DFT results

## BaSr₂BN₃ [P4/mmm]
MACE-MPA-0 (machine-learned potential) results
V/N: 19.2 Å³/atom

## Ir₂Zr₂Ca [I4/mmm]
DFT-r2SCAN results
number of electrons in occupied 4d states per Zr atom: 3.1
occupied Zr 4d band center relative to the Fermi level: -2.37 eV
number of electrons in occupied 5d states per Ir atom: 8.1
occupied Ir 5d band center relative to the Fermi level: -2.97 eV

## W₃CaO₉ [P2₁/m]
r2SCAN+U results
spontaneous magnetization: 0.14 T
spin polarisation P(EF): 97 %

## MgPb₃Cl₈ [R3̄m]
r2SCAN+rVV10 shifted to the HSE06 gap results
long-wavelength refractive index: 1.96
high-frequency dielectric constant: 3.85
real refractive index (589 nm): 2.02
long-wavelength refractive-index anisotropy: 0.106
birefringence value (Δn) at λ = 589 nm: 0.116
constringence: 24

## SrBaSe₂O₈ [R3̄]
r2SCAN+D3(BJ) results
harmonic mean of the directional hole effective masses: 2.795 m0

## Co₉WTa₂ [P4/mmm]
DFT-r2SCAN results
intensity reflection coefficient at 450 nm: 65 %
intensity reflection coefficient at 550 nm: 64 %
intensity reflection coefficient at 633 nm: 63 %
intensity reflection coefficient at 650 nm: 64 %

## Ba5Re3O15Cl [P63cm], O vacancy, site 12d at 0.13 0.39 0.94, in the growth that favours it most
r2SCAN with HSE06 band edges results
remark: further charges may be stable
formation energy with the Fermi level at midgap: -0.73 eV

## SnGe₂C [R3m]
HSE03 results
V/N: 19.3 Å³/atom